Q: What does HSE06 give for K3RbGe2As4 in Cm (+1% uniaxial strain along [100])?
A: The calculated E$_g$ (direct) is 1.808 eV.